{"formula": "CaCu5-type Ni5Y", "xc": "r2SCAN, from the Fermi surface", "average Drude plasma frequency [eV]": 4.39}
{"formula": "PtNiFeGe", "sg": "Pmmm", "xc": "r2SCAN, from the Fermi surface", "average Drude plasma frequency [eV]": 2.17}
{"formula": "AlGa4Cu3", "sg": "P4/mmm", "xc": "r2SCAN+rVV10, from the Fermi surface", "average Drude plasma frequency [eV]": 7.13}
{"formula": "Sn2NiLi2", "sg": "I4/mmm", "xc": "r2SCAN, from the Fermi surface", "average Drude plasma frequency [eV]": 4.77}
{"formula": "KAu5", "sg": "P6/mmm", "xc": "r2SCAN+rVV10, from the Fermi surface", "average Drude plasma frequency [eV]": 5.64}
{"formula": "BiTe2", "sg": "P-3m1", "xc": "r2SCAN, from the Fermi surface", "average Drude plasma frequency [eV]": 3.06}
{"formula": "KLaMo2O6", "sg": "Fm-3m", "xc": "r2SCAN, from the Fermi surface", "average Drude plasma frequency [eV]": 3.35}
{"formula": "Al3Fe6Mn3C2", "sg": "P4/mmm", "xc": "r2SCAN, from the Fermi surface", "average Drude plasma frequency [eV]": 2.19}
{"formula": "Ti4InAlN2", "sg": "P-3m1", "xc": "r2SCAN, from the Fermi surface", "average Drude plasma frequency [eV]": 3.30}
{"formula": "Mn2YPN", "sg": "Cmcm", "xc": "r2SCAN, from the Fermi surface", "average Drude plasma frequency [eV]": 2.20}
{"formula": "PdCa2H5", "sg": "Cmmm", "xc": "r2SCAN+rVV10, from the Fermi surface", "average Drude plasma frequency [eV]": 1.98}
{"formula": "SnRhHf", "sg": "F-43m", "xc": "r2SCAN, from the Fermi surface", "average Drude plasma frequency [eV]": 3.92}
{"formula": "InPdZr", "sg": "P-62m", "xc": "r2SCAN+rVV10, from the Fermi surface", "average Drude plasma frequency [eV]": 2.33}
{"formula": "NbLa3Sb5", "sg": "P6_3/mcm", "xc": "r2SCAN+rVV10, from the Fermi surface", "average Drude plasma frequency [eV]": 2.76}
{"formula": "Sn5Zn2Ru4Y3", "sg": "Immm", "xc": "r2SCAN, from the Fermi surface", "average Drude plasma frequency [eV]": 3.32}
{"formula": "PbRh2Lu2", "sg": "Cmmm", "xc": "PBEsol, from the Fermi surface", "average Drude plasma frequency [eV]": 4.84}
{"formula": "AlAu2Mg", "sg": "Fm-3m", "xc": "r2SCAN, from the Fermi surface", "average Drude plasma frequency [eV]": 8.71}
{"formula": "Pt3Ni3TiZr", "sg": "P6_3/mmc", "xc": "r2SCAN, from the Fermi surface", "average Drude plasma frequency [eV]": 1.61}
{"formula": "ZrCBr", "sg": "C2/m", "xc": "r2SCAN+rVV10, from the Fermi surface", "average Drude plasma frequency [eV]": 4.07}
{"formula": "AlZnPd2", "sg": "Fm-3m", "xc": "r2SCAN, from the Fermi surface", "average Drude plasma frequency [eV]": 8.30}
{"formula": "Sr2LiGeN2", "sg": "P2_1/m", "xc": "r2SCAN+rVV10, from the Fermi surface", "average Drude plasma frequency [eV]": 2.65}
{"formula": "Sn2La3Ge3", "sg": "Cmcm", "xc": "r2SCAN+rVV10, from the Fermi surface", "average Drude plasma frequency [eV]": 3.30}
{"formula": "TiZrTe4", "sg": "P2/m", "xc": "r2SCAN+D4, from the Fermi surface", "average Drude plasma frequency [eV]": 1.97}
{"formula": "LaPt2B", "sg": "P6222", "xc": "r2SCAN+rVV10, from the Fermi surface", "average Drude plasma frequency [eV]": 2.76}
{"formula": "PdLi2H2", "sg": "I4/mmm", "xc": "r2SCAN, from the Fermi surface", "average Drude plasma frequency [eV]": 3.28}
{"formula": "PtCaGe2", "sg": "Cmcm", "xc": "r2SCAN+rVV10, from the Fermi surface", "average Drude plasma frequency [eV]": 3.79}
{"formula": "Cu3Ru5Ti6", "sg": "P4/mmm", "xc": "PBE, from the Fermi surface", "average Drude plasma frequency [eV]": 3.08}
{"formula": "ScV4C5", "sg": "R-3m", "xc": "PBEsol, from the Fermi surface", "average Drude plasma frequency [eV]": 3.82}
{"formula": "Co3YGe2", "sg": "P6/mmm", "xc": "r2SCAN, from the Fermi surface", "average Drude plasma frequency [eV]": 4.18}
{"formula": "In3Zr", "sg": "I4/mmm", "xc": "r2SCAN, from the Fermi surface", "average Drude plasma frequency [eV]": 4.13}
{"formula": "GaMn3H", "sg": "P4mm", "xc": "r2SCAN, from the Fermi surface", "average Drude plasma frequency [eV]": 2.24}
{"formula": "Bi3Pd3Cs2", "sg": "P-6m2", "xc": "PBEsol, from the Fermi surface", "average Drude plasma frequency [eV]": 2.42}